DFT results

r2SCAN+rVV10 predicts that MgIn4SnSe8 in R3m (at 300 K) has a frequency below which heat is carried (50%) of 23 cm-1 and a frequency below which heat is carried (90%) of 68 cm-1.

DFT-r2SCAN predicts that Al4BaO7 in Pnma (at 300 K) has a frequency below which heat is carried (50%) of 254 cm-1 and a frequency below which heat is carried (90%) of 517 cm-1.

DFT-r2SCAN gives ScVO4 in P2/c (at 300 K) a frequency below which heat is carried (50%) of 133 cm-1 and a frequency below which heat is carried (90%) of 483 cm-1.

DFT-r2SCAN gives BCu2S3 in Cc (at 600 K) a frequency below which heat is carried (50%) of 52 cm-1 and a frequency below which heat is carried (90%) of 81 cm-1.

r2SCAN+U predicts that FeNiO5P in Pnma (at 300 K) has a frequency below which heat is carried (50%) of 67 cm-1 and a frequency below which heat is carried (90%) of 199 cm-1.

r2SCAN+rVV10 predicts that S2SmTl in R-3m (at 300 K) has a frequency below which heat is carried (50%) of 63 cm-1 and a frequency below which heat is carried (90%) of 130 cm-1.

r2SCAN+U gives Ba2CaFeO6 in Fm-3m (at 300 K) a frequency below which heat is carried (50%) of 46 cm-1 and a frequency below which heat is carried (90%) of 163 cm-1.

r2SCAN+U gives ScCr2VO6 in R3 (at 600 K) a frequency below which heat is carried (50%) of 102 cm-1 and a frequency below which heat is carried (90%) of 262 cm-1.

DFT-r2SCAN predicts that CdP2 in Pna21 (at 300 K) has a frequency below which heat is carried (50%) of 31 cm-1 and a frequency below which heat is carried (90%) of 62 cm-1.

r2SCAN+rVV10 gives BiKP2Se6 in P21 (at 300 K) a frequency below which heat is carried (50%) of 18 cm-1 and a frequency below which heat is carried (90%) of 60 cm-1.

DFT-r2SCAN predicts that O6Sc3Y in P21/m (at 300 K) has a frequency below which heat is carried (50%) of 92 cm-1 and a frequency below which heat is carried (90%) of 256 cm-1.

DFT-r2SCAN gives CaIn2O6Ti in R3 (at 300 K) a frequency below which heat is carried (50%) of 62 cm-1 and a frequency below which heat is carried (90%) of 126 cm-1.

r2SCAN+U gives CoCsF3 in C2/m (at 300 K) a frequency below which heat is carried (50%) of 38 cm-1 and a frequency below which heat is carried (90%) of 169 cm-1.

DFT-r2SCAN gives Zn3CrN4 in Pmn21 (at 600 K) a frequency below which heat is carried (50%) of 59 cm-1 and a frequency below which heat is carried (90%) of 108 cm-1.

r2SCAN+rVV10 gives Br2HLa in P63/mmc (at 600 K) a frequency below which heat is carried (50%) of 45 cm-1 and a frequency below which heat is carried (90%) of 106 cm-1.

r2SCAN+U predicts that CaFeF5 in P21/c (at 300 K) has a frequency below which heat is carried (50%) of 44 cm-1 and a frequency below which heat is carried (90%) of 309 cm-1.